Calculated properties

Q: What does r²SCAN-L give for CrPPt5 (P4/mmm) (spins alternating (001) planes)?
A: The magnetic moment is 0.00 μB/atom.

As measured, As2SnZn (I-42d) has a thermal conductivity of 15 W/(m K) (chalcopyrite, 300 K).
Q: What does r²SCAN+rVV10 give for chalcopyrite As2SnZn (I-42d) (at 300 K)?
A: The lattice thermal conductivity (a) is 18 W/(m K), the lattice thermal conductivity (b) is 18 W/(m K) and the lattice thermal conductivity (c) is 18 W/(m K).

Q: What does r²SCAN give for Ca2PbO3 (P-3m1)?
A: The elastic Debye temperature is 432.6 K.

Task: estimate the r²SCAN result for EuO6RhSr3 (R-3c).
Answer: distance to the next valence band of its spin 0.00 eV

Q: What does r²SCAN give for O6Si2Zr (C2/c) (at 600 K)?
A: The frequency below which heat is carried in 100 nm grains (50%) is 97 cm-1 and the frequency below which heat is carried in 100 nm grains (90%) is 546 cm-1.

Q: What does r²SCAN give for PPt5Tl (P4/mmm)?
A: The mean Bader charge (Pt) is -0.21 e, the mean Bader charge (Tl) is 0.72 e and the mean Bader charge (P) is 0.36 e.

Task: estimate the HSE06 result for a sulfur-for-silicon substitution in amorphous SiN1.333 (mean over sites) (remark: this method missed its lab check in oxides; a learned potential made the glass).
Answer: vertical level above valence band (charge +1 to 0) 1.74 eV, vertical level below conduction band (charge +1 to 0) 2.46 eV, vertical level above valence band (charge -1 to 0) 0.61 eV and vertical level below conduction band (charge -1 to 0) 3.60 eV

Task: estimate the r²SCAN shifted to the HSE06 gap result for Hf2N2O (P1).
Answer: refractive index at long wavelengths 2.48, electronic permittivity 6.15, refractive index at 589 nm 2.58, birefringence at long wavelengths 0.029, birefringence at 589 nm 0.033 and Abbe number 20

Q: What does r²SCAN shifted to the HSE06 gap+SOC give for H2Ra2Te (I4/mmm)?
A: The refractive index at 589 nm (across c) is 2.39 and the refractive index at 589 nm (along c) is 2.43.

Task: estimate the r²SCAN+U result for F5NiSb (P-1).
Answer: electron effective mass 3.90 m_e

Q: What does r²SCAN+rVV10 give for GeSn3Te4 (P4/mmm)?
A: The states at the Fermi level per eV per atom of its element (Sn 5s) is 0.00, the states at the Fermi level per eV per atom of its element (Sn 5p) is 0.005, the states at the Fermi level per eV per atom of its element (Ge 4s) is 0.00, the states at the Fermi level per eV per atom of its element (Ge 4p) is 0.037, the states at the Fermi level per eV per atom of its element (Te 5s) is 0.00 and the states at the Fermi level per eV per atom of its element (Te 5p) is 0.001.

Q: What does PBEsol give for V5Zn (Cmmm)?
A: The lowest optical phonon at the zone centre (negative if imaginary) is 131.3 cm⁻¹, the electron-phonon coupling constant λ is 0.838 and the electrons' mean free path at 300 K is 1.933 nm.

Q: What does r²SCAN give for Ga6Mn2P (R-3m)?
A: The volume is 18.7 Å³/atom.

Task: estimate the PET-OMAD-S (machine-learned potential) result for Cu4InLi (F-43m).
Answer: lowest optical phonon at the zone centre (negative if imaginary) 73.61 cm⁻¹

Task: estimate the PBEsol result for Ag2Br4Pb (C2/m) (+0.75% biaxial strain in the (010) plane).
Answer: energy relative to the unstrained cell 0.205 meV/atom and mean in-plane stress, positive in tension 0.129 GPa

Q: What does r²SCAN give for Au2MgPd (I-4m2)?
A: The colour CIELAB (L*) is 81, the colour CIELAB (a*) is 2, the colour CIELAB (b*) is 7 and the colour CIELAB (C*) is 7.

Q: What does r²SCAN give for the (010) surface of Na6Ge2S7 (C2/c)?
A: The surface energy is 0.33 J/m2.

Q: What does HSE06 give for SiSn (P6_3mc) (-1% biaxial strain in the (0001) plane)?
A: The computed smallest direct gap is 1.095 eV, the energy relative to the unstrained cell is 2.695 meV/atom and the mean in-plane stress, positive in tension is -1.620 GPa.

Q: What does derived from diffusion Monte Carlo on cohesion (with LDA's fixed nodes) and from the RPA on formation and cohesion (on r²SCAN's orbitals) give for cubic double perovskite AlO6SbSr2?
A: The shortfall of the RPA's cohesive energy is 0.27 eV per atom.

Task: estimate the r²SCAN result for Cu2Ga8Ni3 (Cmmm).
Answer: absorption of a small sphere in water (400 to 700 nm) 15 μm²/μm³ and absorption of a small sphere in water (700 to 1350 nm) 4.2 μm²/μm³

Task: estimate the r²SCAN result for Ga3LaO7Sr (Cmm2) (remark: signs depend on the cell's orientation).
Answer: second-harmonic coefficient (d32) 0.18 pm/V, second-harmonic coefficient (d31) -0.05 pm/V and second-harmonic coefficient (d33) -0.02 pm/V

Q: What does r²SCAN give for CuGa3Y2 (P3m1)?
A: The reflectance (450 nm) is 50 %, the reflectance (550 nm) is 59 %, the reflectance (633 nm) is 58 % and the reflectance (650 nm) is 56 %.

Q: What does HSE06 give for CNb4S5 (C2/m)?
A: The computed band gap is 0.00 eV.

Q: What does r²SCAN give for Fe3Hf2Sn (P6_3/mmc)?
A: The sizes of spin moments (with spin-orbit coupling, Fe) is 2.42 μB.